[DFT (r2SCAN)] Ba₇SrTa₃₂O₈₈ (P312, No. 149): calculated density = 7.98 g/cm³, energy relative to competing phases = 11 meV per atom, crystal binding energy relative to isolated atoms = 7.26 eV/atom
[hybrid DFT (HSE06)] TiPdSi (P6̄m2, No. 187): single-crystal elastic constant C33 = 269.7 GPa, single-crystal elastic constant C44 = 71.60 GPa, frequency of the highest optical mode at Γ in the computed cell = 356.7 1/cm, Poisson's ratio (Voigt–Reuss–Hill average) = 0.314, longitudinal sound speed in the polycrystalline material = 6.352 km s⁻¹, polycrystalline shear wave velocity = 3.306 km s⁻¹